Computed values

GGA-PBEsol gives Ag3 Au1 La2 [Pmm2] a bulk elastic modulus of 69 GPa.
r²SCAN gives Nb2 Pd1 Rh1 [P4/mmm] an electric field gradient V_zz at Nb of -1.14 ×10²¹ V/m², a η_Q(Nb) of 0.45, a magnitude of the Nb quadrupole coupling constant of 8.85 MHz, a max. NQR freq. (Nb) of 1.45 MHz, an electric field gradient V_zz at Pd of -0.36 ×10²¹ V/m² and a η_Q(Pd) of 0.00.